Crystal  Symmetry  Theory  Cell volume (hexagonal axes, Z = 6) [Å³]
Y₂GaSbSe  R3̄m  DFT-r2SCAN  843.3